## BaZn(BO3)F (P-6), electrons in the conduction band
HSE06 + spin-orbit coupling results
maximum power factor divided by relaxation time at room temperature: 2.9 ×10¹⁰ W/(m K² s)
maximum power factor divided by relaxation time at 600 K: 8.0 ×10¹⁰ W/(m K² s)
maximum power factor divided by relaxation time at 900 K: 14 ×10¹⁰ W/(m K² s)

## kesterite Cu2ZnSnSe4 (I-4), positive charge carriers (holes)
r²SCAN + spin-orbit coupling results
remark: The undoped crystal's own electrons and holes change the coefficient by 10 μV/K or more up to 10¹⁹ per cm³ at 300 K, up to 10²⁰ at 600 K and up to 10²⁰ at 900 K, and the second set's often at heavier doping and lower temperature too. Those values, of which some even have their sign reversed, hang on the gap, and on giving electrons and holes the same relaxation time. r2SCAN usually makes a gap too narrow. HSE06 gives these bands a gap of 0.75 eV
maximum power factor divided by relaxation time at room temperature: 14 ×10¹⁰ W/(m K² s)
maximum power factor divided by relaxation time at 600 K: 42 ×10¹⁰ W/(m K² s)
maximum power factor divided by relaxation time at 900 K: 68 ×10¹⁰ W/(m K² s)

## Ga2GeO4 (Ama2), electrons in the conduction band
HSE06 + spin-orbit coupling results
maximum power factor divided by relaxation time at room temperature: 18 ×10¹⁰ W/(m K² s)
maximum power factor divided by relaxation time at 600 K: 40 ×10¹⁰ W/(m K² s)
maximum power factor divided by relaxation time at 900 K: 53 ×10¹⁰ W/(m K² s)

## Hf2Pd2InBi (I-42d), positive charge carriers (holes)
HSE06 + spin-orbit coupling results
maximum power factor divided by relaxation time at room temperature: 14 ×10¹⁰ W/(m K² s)
maximum power factor divided by relaxation time at 600 K: 36 ×10¹⁰ W/(m K² s)
maximum power factor divided by relaxation time at 900 K: 55 ×10¹⁰ W/(m K² s)

## CdAlAsSe (R3m), electrons in the conduction band
HSE06 + spin-orbit coupling results
maximum PF/τ at 900 K with a Seebeck coefficient of at least 100 μV/K in magnitude: 7.0 ×10¹⁰ W/(m K² s)

## Cs5Nb2S4Cl9 (Immm), electrons in the conduction band
r²SCAN + spin-orbit coupling results
remark: The electrons are so heavy that they may hop rather than move in bands, which the calculation assumes
maximum power factor divided by relaxation time at room temperature: 6.0 ×10¹⁰ W/(m K² s)
maximum power factor divided by relaxation time at 600 K: 8.2 ×10¹⁰ W/(m K² s)
maximum power factor divided by relaxation time at 900 K: 8.4 ×10¹⁰ W/(m K² s)

## Ga4TiO8 (C2/m), positive charge carriers (holes)
HSE06 + spin-orbit coupling results
remark: The holes are so heavy that they may hop rather than move in bands, which the calculation assumes
maximum power factor divided by relaxation time at room temperature: 8.8 ×10¹⁰ W/(m K² s)
maximum power factor divided by relaxation time at 600 K: 23 ×10¹⁰ W/(m K² s)
maximum power factor divided by relaxation time at 900 K: 33 ×10¹⁰ W/(m K² s)

## As2S3 (C2/m), holes
r²SCAN + spin-orbit coupling results
remark: The undoped crystal's own electrons and holes change the coefficient by 10 μV/K or more up to 10¹⁹ per cm³ at 900 K, and the second set's often at heavier doping and lower temperature too. Those values hang on the gap, and on giving electrons and holes the same relaxation time. r2SCAN usually makes a gap too narrow
maximum power factor divided by relaxation time at room temperature: 20 ×10¹⁰ W/(m K² s)
maximum power factor divided by relaxation time at 600 K: 35 ×10¹⁰ W/(m K² s)
maximum power factor divided by relaxation time at 900 K: 46 ×10¹⁰ W/(m K² s)

## Ca2Mg2GeSi (P4mm), electrons
HSE06 + spin-orbit coupling results
maximum power factor divided by relaxation time at room temperature: 12 ×10¹⁰ W/(m K² s)
maximum power factor divided by relaxation time at 600 K: 37 ×10¹⁰ W/(m K² s)
maximum power factor divided by relaxation time at 900 K: 73 ×10¹⁰ W/(m K² s)

## Tl2SnO3 (Pnma), electrons in the conduction band
r²SCAN + spin-orbit coupling results
maximum PF/τ at room temperature with a Seebeck coefficient of at least 100 μV/K in magnitude: 19 ×10¹⁰ W/(m K² s)

## AgIn3Se5 (P1), electrons in the conduction band
HSE06 + spin-orbit coupling results
maximum power factor divided by relaxation time at room temperature: 1.4 ×10¹⁰ W/(m K² s)
maximum power factor divided by relaxation time at 600 K: 3.9 ×10¹⁰ W/(m K² s)
maximum power factor divided by relaxation time at 900 K: 6.9 ×10¹⁰ W/(m K² s)

## Sc2GaF9 (P-3m1), positive charge carriers (holes)
HSE06 + spin-orbit coupling results
maximum power factor divided by relaxation time at room temperature: 35 ×10¹⁰ W/(m K² s)
maximum power factor divided by relaxation time at 600 K: 47 ×10¹⁰ W/(m K² s)
maximum power factor divided by relaxation time at 900 K: 53 ×10¹⁰ W/(m K² s)

## CaGa2As2 (P63/mmc), electrons
r²SCAN + spin-orbit coupling results
remark: The undoped crystal's own electrons and holes change the coefficient by 10 μV/K or more up to 10¹⁹ per cm³ at 600 K and up to 10¹⁹ at 900 K, and the second set's often at heavier doping and lower temperature too. Those values hang on the gap, and on giving electrons and holes the same relaxation time. r2SCAN usually makes a gap too narrow. HSE06 gives these bands a gap of 0.47 eV
maximum power factor divided by relaxation time at room temperature: 19 ×10¹⁰ W/(m K² s)
maximum power factor divided by relaxation time at 600 K: 53 ×10¹⁰ W/(m K² s)
maximum power factor divided by relaxation time at 900 K: 93 ×10¹⁰ W/(m K² s)

## BaV2O6 (C2/m), holes
r²SCAN + spin-orbit coupling results
remark: The holes are so heavy that they may hop rather than move in bands, which the calculation assumes
maximum power factor divided by relaxation time at room temperature: 14 ×10¹⁰ W/(m K² s)
maximum power factor divided by relaxation time at 600 K: 16 ×10¹⁰ W/(m K² s)
maximum power factor divided by relaxation time at 900 K: 15 ×10¹⁰ W/(m K² s)

## CuAlTe2 (Pm), electrons
HSE06 + spin-orbit coupling results
maximum PF/τ at room temperature with a Seebeck coefficient of at least 100 μV/K in magnitude: 5.7 ×10¹⁰ W/(m K² s)
maximum PF/τ at 600 K with a Seebeck coefficient of at least 100 μV/K in magnitude: 24 ×10¹⁰ W/(m K² s)

## Ca2AlTaO6 (P2_1/c), electrons in the conduction band
r²SCAN + spin-orbit coupling results
maximum power factor divided by relaxation time at room temperature: 9.5 ×10¹⁰ W/(m K² s)
maximum power factor divided by relaxation time at 600 K: 23 ×10¹⁰ W/(m K² s)
maximum power factor divided by relaxation time at 900 K: 29 ×10¹⁰ W/(m K² s)

## Cu2HgSiSe3S (Cm), electrons in the conduction band
r²SCAN + spin-orbit coupling results
remark: The undoped crystal's own electrons and holes change the coefficient by 10 μV/K or more up to 10¹⁸ per cm³ at 600 K and up to 10¹⁹ at 900 K, and the second set's often at heavier doping and lower temperature too. Those values hang on the gap, and on giving electrons and holes the same relaxation time. r2SCAN usually makes a gap too narrow. HSE06 gives these bands a gap of 1.05 eV
maximum power factor divided by relaxation time at room temperature: 4.8 ×10¹⁰ W/(m K² s)
maximum power factor divided by relaxation time at 600 K: 16 ×10¹⁰ W/(m K² s)
maximum power factor divided by relaxation time at 900 K: 28 ×10¹⁰ W/(m K² s)

## TlIn3S5 (C2/m), electrons in the conduction band
r²SCAN + spin-orbit coupling results
maximum power factor divided by relaxation time at room temperature: 8.7 ×10¹⁰ W/(m K² s)
maximum power factor divided by relaxation time at 600 K: 19 ×10¹⁰ W/(m K² s)
maximum power factor divided by relaxation time at 900 K: 26 ×10¹⁰ W/(m K² s)

## CdSb2 (I4122), electrons
r²SCAN + spin-orbit coupling results
remark: The undoped crystal's own electrons and holes change the coefficient by 10 μV/K or more up to 10¹⁸ per cm³ at 300 K, up to 10¹⁹ at 600 K and up to 10¹⁹ at 900 K, and the second set's often at heavier doping and lower temperature too. Those values hang on the gap, and on giving electrons and holes the same relaxation time. r2SCAN usually makes a gap too narrow. HSE06 gives these bands a gap of 0.34 eV
maximum PF/τ at room temperature with a Seebeck coefficient of at least 100 μV/K in magnitude: 1.9 ×10¹⁰ W/(m K² s)
maximum PF/τ at 600 K with a Seebeck coefficient of at least 100 μV/K in magnitude: 9.0 ×10¹⁰ W/(m K² s)
maximum PF/τ at 900 K with a Seebeck coefficient of at least 100 μV/K in magnitude: 19 ×10¹⁰ W/(m K² s)

## Ag2SO3 (P2_1/c), electrons in the conduction band
HSE06 + spin-orbit coupling results
maximum power factor divided by relaxation time at room temperature: 14 ×10¹⁰ W/(m K² s)
maximum power factor divided by relaxation time at 600 K: 25 ×10¹⁰ W/(m K² s)
maximum power factor divided by relaxation time at 900 K: 31 ×10¹⁰ W/(m K² s)

## BaHf(PO4)2 (P-3m1), holes
HSE06 + spin-orbit coupling results
remark: The holes are so heavy that they may hop rather than move in bands, which the calculation assumes
maximum power factor divided by relaxation time at room temperature: 19 ×10¹⁰ W/(m K² s)
maximum power factor divided by relaxation time at 600 K: 23 ×10¹⁰ W/(m K² s)
maximum power factor divided by relaxation time at 900 K: 26 ×10¹⁰ W/(m K² s)

## Tl2SiSe3 (P-1), electrons in the conduction band
HSE06 + spin-orbit coupling results
maximum power factor divided by relaxation time at room temperature: 20 ×10¹⁰ W/(m K² s)
maximum power factor divided by relaxation time at 600 K: 41 ×10¹⁰ W/(m K² s)
maximum power factor divided by relaxation time at 900 K: 50 ×10¹⁰ W/(m K² s)

## InSe3 (P1), electrons in the conduction band
r²SCAN + spin-orbit coupling results
remark: The undoped crystal's own electrons and holes change the coefficient by 10 μV/K or more up to 10¹⁸ per cm³ at 900 K, and the second set's often at heavier doping and lower temperature too. Those values hang on the gap, and on giving electrons and holes the same relaxation time. r2SCAN usually makes a gap too narrow. HSE06 gives these bands a gap of 1.40 eV
maximum power factor divided by relaxation time at room temperature: 6.0 ×10¹⁰ W/(m K² s)
maximum power factor divided by relaxation time at 600 K: 16 ×10¹⁰ W/(m K² s)
maximum power factor divided by relaxation time at 900 K: 24 ×10¹⁰ W/(m K² s)

## CaIn2 (P63/mmc), electrons
r²SCAN + spin-orbit coupling results
remark: The undoped crystal's own electrons and holes change the coefficient by 10 μV/K or more up to 10²¹ per cm³ at 300 K, up to 10²¹ at 600 K and up to 10²¹ at 900 K, and the second set's often at heavier doping and lower temperature too. Those values hang on the overlap, and on giving electrons and holes the same relaxation time. r2SCAN can close a real gap. HSE06 gives these bands no gap
maximum power factor divided by relaxation time at room temperature: 6.5 ×10¹⁰ W/(m K² s)
maximum power factor divided by relaxation time at 600 K: 21 ×10¹⁰ W/(m K² s)
maximum power factor divided by relaxation time at 900 K: 40 ×10¹⁰ W/(m K² s)